DFT results

wurtzite zinc oxide in P63mc, hexagonal, complex of oxygen-site nitrogen and hydrogen in an interstitial position (N(O)–H(i)) by r2SCAN -> binding energy (positive if they attract) (N_O(0) + H_i(+1) → N_O–H_i(+1)) 0.59 eV, binding energy (positive if they attract) (N_O(-1) + H_i(+1) → N_O–H_i(0)) 1.42 eV
MnAl2Cl8 in C2/c, monoclinic by r2SCAN+U+rVV10 -> Curie Weiss temperature -1.2 K
Pd4Sn3Ge in Pm by r2SCAN -> colour CIELAB (L*) 82, colour CIELAB (a*) 0.00, colour CIELAB (b*) 1, colour CIELAB (C*) 1
InCrF4 in C2/c by r2SCAN+U -> rms displacement at 298 K (In, a) 0.160 Å, rms displacement at 298 K (In, b) 0.136 Å, rms displacement at 298 K (In, c) 0.198 Å, rms displacement at 298 K (Cr, a) 0.096 Å, rms displacement at 298 K (Cr, b) 0.071 Å, rms displacement at 298 K (Cr, c) 0.074 Å
SrNb2O4 in Pbcm by G0W0@r2SCAN (with r2SCAN's spin-orbit coupling added) -> calculated least direct gap by G0W0 with spin-orbit coupling 2.16 eV, calculated excess of the least direct gap over the band gap by G0W0 with spin-orbit coupling 0.35 eV
hexagonal C(0001) contact on tetragonal Ba3In2O6(001) by r2SCAN+rVV10 with HSE06 band edges (remark: this method failed a lab check: a barrier's change between two metals on one substrate) -> electron barrier 1.40 eV, hole barrier 0.720 eV
amorphous Ti43Te57 oxide by r2SCAN (remark: a learned potential made the glass) -> static dielectric constant 24.950
Y2Ir3PtAl4 in P-4m2, tetragonal by r2SCAN -> bulk modulus 151 GPa
hexagonal VB2(10-12) on a B3 AlSb(110) substrate by r2SCAN+rVV10 -> shortest distance across 2.13 Å, interface dipole -0.612 eV
Zr3GaP in Cmcm, orthorhombic by r2SCAN -> absorption of a small sphere in water (400 to 700 nm) 16 μm²/μm³, absorption of a small sphere in water (700 to 1350 nm) 6.1 μm²/μm³
lithium tantalate in R3m, rhombohedral by r2SCAN shifted to the HSE06 gap -> refractive index at 589 nm (across c) 2.05, refractive index at 589 nm (along c) 1.97 [experiment: LiTaO3 (R3c): refractive index = 2.18 (single crystal, at 630 nm, in the basal plane); LiTaO3 (rhombohedral, R3c): refractive index = 2.1908 (at 589 nm, along c)]
CsRbPtTe2 in Imm2 by r2SCAN+rVV10 -> field gradient Vzz (Cs) 7.55 ×10²¹ V/m², field gradient's asymmetry (Cs) 0.56, quadrupole coupling size (Cs) 0.626 MHz, highest NQR line (Cs) 0.130 MHz, field gradient Vzz (Rb) 3.48 ×10²¹ V/m², field gradient's asymmetry (Rb) 0.79
LaRhP in I41md, tetragonal, lanthanum-site barium (Ba(La)), site fraction 1/10 by PBEsol -> density of states within about 0.4 eV of the Fermi level 0.585 states/eV per atom
RbNa2BO3 in Pmmn, orthorhombic, sodium-site chromium (Cr(Na)) by r2SCAN with HSE06 band edges -> zero phonon line (electron capture at charge +2) 3.30 eV, relaxation energy (electron capture at charge +2) 1.48 eV, mean phonon energy (electron capture at charge +2) 77 meV, lower bound on the Huang Rhys factor (electron capture at charge +2) 19.2, classical barrier to nonradiative capture (electron capture at charge +2) 0.56 eV, emission peak if radiative (electron capture at charge +2) 1.82 eV
MgAg3Al2 in P4/mmm, tetragonal by r2SCAN -> permittivity at 633 nm (ε1) -16, permittivity at 633 nm (ε2) 26
Mg6InAl in P4/mmm, tetragonal by PET-MAD-S 1.6 (machine-learned potential) -> lowest optical phonon at the zone centre (negative if imaginary) 93.39 cm⁻¹
YMgZnIn in F-43m by r2SCAN -> reflectance (450 nm) 64 %, reflectance (550 nm) 60 %, reflectance (633 nm) 54 %, reflectance (650 nm) 53 %
C9H20ClO3PV in P-1 by HSE06 -> calculated band gap 4.53 eV
Ba2Rh2Sb in C2/c, monoclinic by r2SCAN+rVV10 -> mean interband ε2 from 800 to 2500 nm 27
FrAlS2 in C2/c, monoclinic by r2SCAN+rVV10 -> electrons per atom (filled shells, Al 3p) 1.7, electrons per atom (filled shells, S 3p) 4.9, band centre from the valence band top (filled shells, S 3p) -1.65 eV
Y6Zn2S in P21/c by r2SCAN -> states at the Fermi level per eV per atom of its element (Y 4d) 0.62, states at the Fermi level per eV per atom of its element (Zn 3d) 0.008, states at the Fermi level per eV per atom of its element (S 3p) 0.022
Sr3PtIn3Ge2 in P-62m, hexagonal by r2SCAN -> wavelength (dip in reflectance) 430 nm, reflectance (dip in reflectance) 44 %
Pd6Ni in C2/m, monoclinic by MACE-MPA-0 (machine-learned potential) -> volume 14.9 Å³/atom
SnSi2C in R3m, rhombohedral by SevenNet-l3i5 (machine-learned potential) -> highest zone-centre vibration of the computed cell 778.6 cm⁻¹